Calculated properties

r2SCAN, for the best-conducting or the mean polarisation predicts that cubic Na₄Li₇MgSn₄ (#215) has a lowest plasmon energy (best-conducting or mean polarization) of 1.65 eV.